[DFT (r2SCAN)] Cs2Mg3W4O16 (I-42d): unit cell volume = 1906 Å³, number of formula units Z = 4
[rev-vdW-DF2] S1 Se1 Ti1 (Cm): cell volume V = 244.9 Å³, number of atoms in the cell = 12, volume per atom = 20.41 Å³
[HSE06+D3] S2 Sb1 (C2/m): volume of the unit cell (24 atoms) = 583.0 Å³
[DFT (PBEsol)] PtPb (P63/mmc): unit-cell volume (4 atoms) = 87.72 Å³, volume per atom = 21.93 Å³
[DFT (r2SCAN)] As2 Cd1 Li2 Mg1 (P-4m2): unit cell volume = 120.7 Å³, number of formula units Z = 1
[DFT (r2SCAN)] Fe2CrSi (Fm-3m): unit-cell volume = 171.7 Å³, number of formula units Z = 4
[DFT (r2SCAN)] As1 Ga5 P2 Sb2 (R3m): cell volume (hexagonal axes) = 1446 Å³, number of formula units Z = 6
[DFT (PBE)] Co4 In1 Y1 (F-43m): unit cell volume (Z = 4) = 352.8 Å³
[DFT (LDA)] C12H4F4Cl2O2 (P-1): volume of the conventional unit cell = 254.7 Å³, number of atoms in the cell = 24
[DFT (PBEsol)] Si4 Ti3 Zr1 (Pmmm): cell volume V = 120.0 Å³, number of formula units Z = 1, volume per atom = 15.00 Å³
[DFT (r2SCAN)] Au1 Cu4 Ga3 Y2 (P-4m2): conventional cell volume (Z = 1) = 171.7 Å³, volume per atom = 17.17 Å³
[PET-OMat-S+D3(BJ) (machine-learned potential)] K4PtNiH4 (P4/mmm): unit cell volume = 191.1 Å³, number of formula units Z = 1, volume per atom = 19.11 Å³
[DFT (LDA)] Cu1 Mo1 (P4/nmm): cell volume = 53.14 Å³, number of atoms in the cell = 4, volume per atom = 13.29 Å³
[DFT (r2SCAN)] C3 Ca2 Mg1 O9 (P-3c1): unit cell volume (Z = 2) = 334.5 Å³
[PET-OMat-S (machine-learned potential)] Hf2 Ni1 Ru1 (Immm): unit cell volume = 531.2 Å³, number of formula units Z = 8
[DFT (r2SCAN)] O6 Sb2 Te1 (Aea2): unit cell volume (Z = 4) = 487.8 Å³